DFT results

Compound; Space group; Theory; Result
La2Pd4Ge3Si; P-4m2; r2SCAN; "unit cell volume 192.0 Å³; number of formula units Z 1"
InGaP2; P3m1; LDA; "unit cell volume 89.01 Å³; number of atoms in the cell 4"
ZrAg2Cd; Fm-3m; r2SCAN; "unit cell volume 303.2 Å³; number of formula units Z 4"
CdO (cadmium monoxide); P3m1; r2SCAN+D3(BJ); "unit cell volume 193.5 Å³; number of formula units Z 6"
FePd6Sb (iron palladium antimonide); P4/mmm; SevenNet-0 (machine-learned potential); "unit cell volume (8 atoms) 126.0 Å³; volume per atom 15.75 Å³"
MoGeO4; Cmmm; LDA; unit cell volume (12 atoms) 119.8 Å³
PdAuSb2 (palladium gold antimonide); P-3m1; MACE-MPA-0 (machine-learned potential); "unit cell volume 91.14 Å³; number of atoms in the cell 4"
TlIn3Ga4C6 (thallium indium gallium carbide); Pm; PET-MAD-S 1.6 (machine-learned potential); "unit cell volume 216.2 Å³; number of formula units Z 1"
ordered MgS0.5Se0.5; Pmmn; r2SCAN; "unit cell volume 151.5 Å³; number of atoms in the cell 8"
SrPtSb-type BaPtAs; -; r2SCAN; unit cell volume (Z = 1) 78.18 Å³
Ca2Ge4AsP3; Pm; rVV10; "unit cell volume 224.1 Å³; number of formula units Z 1; volume per atom 22.41 Å³"
Al2TeS2; Cc; r2SCAN; unit cell volume (Z = 4) 505.2 Å³
ordered ZrIn0.5Al0.5; Pmmm; PET-OMat-S (machine-learned potential); "unit cell volume (4 atoms) 83.15 Å³; volume per atom 20.79 Å³"
AgB26N27; Cm; r2SCAN+rVV10; unit cell volume (108 atoms) 1005 Å³
YGaSiGe; P4/mmm; HSE06; "unit cell volume 151.7 Å³; number of formula units Z 2; volume per atom 18.97 Å³"
InAl2N3 (indium aluminum nitride); Cmc21; PET-OMat-S (machine-learned potential); unit cell volume (Z = 4) 292.8 Å³
MgZnGa6; P4/mmm; HSE06; "unit cell volume (8 atoms) 143.7 Å³; volume per atom 17.96 Å³"
antifluorite Na2Se; Fm-3m; PET-OMAD-S (machine-learned potential); "unit cell volume (12 atoms) 312.0 Å³; volume per atom 26.00 Å³"
Au2HgSiS3Se; Cm; r2SCAN; unit cell volume (Z = 2) 382.7 Å³
CdTiN2 (cadmium titanium nitride); I-42d; PBEsol; "unit cell volume 218.7 Å³; number of formula units Z 4"
intermetallic IrCo3Ag; R3m; PBEsol; "unit cell volume (hexagonal axes) 189.2 Å³; number of formula units Z 3"
α-ditantalum carbide; P-3m1; PET-MAD-S 1.6 (machine-learned potential); unit cell volume (Z = 1) 41.47 Å³
intermetallic La2Pd2Cu15; C2/m; r2SCAN; "unit cell volume 552.5 Å³; number of atoms in the cell 38; volume per atom 14.54 Å³"
AlBP2; R3m; PET-MAD-S 1.6+D3(BJ) (machine-learned potential); "unit cell volume (hexagonal axes) 188.1 Å³; number of formula units Z 3"
Na2Pd3Se4 (sodium palladium selenide); Fddd; PET-OMAD-S (machine-learned potential); unit cell volume (72 atoms) 1589 Å³
Pb3GeSe4; P4/mmm; LAK; unit cell volume (Z = 1) 238.2 Å³
MnTiF6 (manganese fluorotitanate); Fm-3m; r2SCAN; "unit cell volume 497.0 Å³; number of atoms in the cell 32"
Hf7Ta9N24 (hafnium tantalum nitride); R-3; r2SCAN; "unit cell volume (hexagonal axes) 1447 Å³; number of atoms in the cell 120"
IrSbP; P21212; r2SCAN; "unit cell volume (12 atoms) 224.2 Å³; volume per atom 18.68 Å³"
Ce3HfO7 (cerium hafnium oxide); Cmcm; r2SCAN+U; "unit cell volume 642.8 Å³; number of atoms in the cell 44; volume per atom 14.61 Å³"
Ba2AsI; R-3m; SOGGA; "unit cell volume (hexagonal axes) 475.9 Å³; number of atoms in the cell 12; volume per atom 39.66 Å³"
Ni2Sn2Al; P-3m1; PET-OMat-S (machine-learned potential); "unit cell volume 85.86 Å³; number of formula units Z 1"